- YNi₂GeP (#107): phonons alone in r2SCAN, at 300 K r2SCAN electron mean free path at 300 K 8.0 nm
- ScHfOsIr (F-43m): phonons alone in r2SCAN, at 300 K r2SCAN electron mean free path at 300 K 70.5 nm